First-principles data

ordered Cd0.2Zn0.8Se in I-4m2, no. 119, wavelength: 580, thickness: 500, diameter: 5, bias: 0, gap: G0W0, bands: semilocal by G0W0 from r2SCAN, with r2SCAN's spin-orbit correction => computed energy gap of the photodiode's absorbing layer 2.19 eV